First-principles data

compound	space group	method	result
monoclinic BiInSe<sub>2</sub>	C2/m	r²SCAN	formation energy per atom -0.49 eV atom⁻¹
monoclinic NpRb<sub>2</sub>S<sub>6</sub>Y<sub>2</sub>	C2/m	r²SCAN+rVV10	nearest-neighbour bond length d(Np–S) 2.70 Å; nearest-neighbour bond length d(Y–S) 2.75 Å; nearest-neighbour bond length d(Rb–S) 3.34 Å
monoclinic Cl<sub>7</sub>In<sub>3</sub>Np	Cm	r²SCAN+rVV10	magnetic moment on the neptunium atom 2.90 μB
orthorhombic Cr<sub>2</sub>O<sub>6</sub>Ra	Cmcm	r²SCAN+U	shear modulus G 24 GPa; Young's modulus of elasticity 61 GPa
monoclinic N<sub>3</sub>Na<sub>2</sub>U	C2/m	r²SCAN shifted to the HSE06 gap+SOC	refractive index n along [010] at λ = 589 nm 1.17; n(589 nm) at 49° from c 2.44; refractive index at 589 nm for light polarized at 33° to a 3.05
C6H10CdCl4N2	P21/c	r²SCAN+rVV10	vibrational Helmholtz free energy at 50 K 196 meV per atom; vibrational Helmholtz free energy at 100 K 194 meV per atom; vibrational Helmholtz free energy at 200 K 186 meV per atom; vibrational Helmholtz free energy at 298 K 173 meV per atom; vibrational Helmholtz free energy at 600 K 112 meV per atom; vibrational Helmholtz free energy at 1000 K -8 meV per atom
Ba3Hf2O5S2	I4/mmm	r²SCAN	u<sub>rms</sub> of S along c at 298 K 0.075 Å; square root of the mean-square displacement (MSD) of S along an axis normal to c at 298 K 0.082 Å
orthorhombic PdTe<sub>2</sub> (palladium ditelluride)	Cmc2<sub>1</sub>	r²SCAN+rVV10	EFG tensor eigenvalue V<sub>zz</sub> for Pd 2.32 ×10²¹ V/m²; η of the EFG at Pd 0.02; absolute value of the nuclear quadrupole coupling constant of palladium 36.9 MHz; highest nuclear quadrupole resonance frequency of palladium 11.1 MHz